formula  symmetry  theory  remark  result
Be6Si5O12  I-43m  DFT (PBEsol)  -  unit cell volume 455.9 Å³; number of atoms in the cell 46
Ag3In3N2Bi2  P4mm  PET-OMat-S (machine-learned potential)  -  unit cell volume 219.0 Å³; number of formula units Z 1
Hf2CP  R-3m  r2SCAN meta-GGA  -  unit cell volume (hexagonal axes, Z = 3) 181.1 Å³; volume per atom 15.09 Å³
SnSeN2S  I-4m2  PET-MAD-S 1.6 (machine-learned potential)  -  unit cell volume (Z = 2) 155.1 Å³
KCu5S4 (potassium copper sulfide)  P-4m2  r2SCAN meta-GGA  -  unit cell volume 345.6 Å³; number of formula units Z 2; volume per atom 17.28 Å³
Sn2GeSi5  Cmm2  r2SCAN meta-GGA  -  unit cell volume (16 atoms) 379.3 Å³
Pb5O4 (lead oxide)  Pbcm  r2SCAN+rVV10  -  unit cell volume 1481 Å³; number of formula units Z 8; volume per atom 20.57 Å³
Zn6Se4TeS  C222  SevenNet-l3i5 (machine-learned potential)  -  unit cell volume (Z = 2) 575.0 Å³
AgPt  P4/mmm  EAM (force field)  -  unit cell volume 30.63 Å³; number of formula units Z 1; volume per atom 15.31 Å³
Pt-Pb compound PtPb4  Ccce  SevenNet-0 (machine-learned potential)  -  unit cell volume 584.8 Å³; number of atoms in the cell 20; volume per atom 29.24 Å³
Ge2N2O  Cmc2_1  DFT (PBEsol)  -  unit cell volume 276.9 Å³; number of atoms in the cell 20
In2Al3O8 (indium aluminum oxide)  C2/m  MACE-MPA-0 (machine-learned potential)  -  unit cell volume (Z = 2) 283.4 Å³
WS2 (tungsten sulfide)  Fd-3m  DFT (PBEsol)  -  unit cell volume 805.9 Å³; number of atoms in the cell 48
Cd2SSe  P6_3mc  Stillinger-Weber (force field)  -  unit cell volume 209.8 Å³; number of atoms in the cell 8; volume per atom 26.23 Å³
SbAs3S6  P1  r2SCAN+D4  -  unit cell volume 493.4 Å³; number of atoms in the cell 20
Pd2VGe (palladium vanadium germanide)  P6_3/mmc  r2SCAN meta-GGA  -  unit cell volume 126.9 Å³; number of formula units Z 2
perovskite BaZrS3  Pnma  DFT (PBEsol)  -  unit cell volume 485.6 Å³; number of atoms in the cell 20
cubic CaHfO3  -  DFT (PBEsol)  -  unit cell volume (5 atoms) 67.03 Å³
CaGeF6  Fm-3m  r2SCAN+rVV10  -  unit cell volume 522.9 Å³; number of formula units Z 4
Au3SnBiSb (gold tin bismuth antimonide)  Cmcm  HISS  doubtful: this method may have relaxed the cell to another structure than the given one  unit cell volume (Z = 4) 579.0 Å³
PbTa2O6 (lead tantalum oxide)  C2/m  PBEsol+U  -  unit cell volume (Z = 2) 263.9 Å³
Ba2MgN6C6O6  R-3  r2SCAN meta-GGA  -  unit cell volume (hexagonal axes) 715.1 Å³; number of formula units Z 3
Li6OTe2  Fm-3m  SevenNet-l3i5 (machine-learned potential)  -  unit cell volume 650.4 Å³; number of atoms in the cell 36
CdZnTe2 (cadmium zinc telluride)  P3m1  PET-OMAD-S+D3(BJ) (machine-learned potential)  -  unit cell volume 119.6 Å³; number of formula units Z 1
ErBiCl6  C2  r2SCAN+rVV10  -  unit cell volume 479.7 Å³; number of formula units Z 2; volume per atom 29.98 Å³
Cd8SSe7  P3m1  Stillinger-Weber (force field)  -  unit cell volume 437.0 Å³; number of formula units Z 1
half-Heusler MgNiSb  F-43m  r2SCAN meta-GGA  -  unit cell volume (Z = 4) 219.6 Å³
KAgIn2S4 (potassium silver indium sulfide)  I-4  r2SCAN+rVV10  -  unit cell volume 401.9 Å³; number of formula units Z 2
GaO  Imm2  vdW-DF3-opt1  -  unit cell volume (8 atoms) 121.3 Å³
Ti4N3O  Cmmm  r2SCAN+SOC  -  unit cell volume (16 atoms) 153.3 Å³; volume per atom 9.584 Å³
ThZrCo4  R3m  r2SCAN meta-GGA  -  unit cell volume (hexagonal axes, Z = 3) 272.2 Å³
LiCmF4  I4_1/a  r2SCAN meta-GGA  -  unit cell volume (24 atoms) 311.8 Å³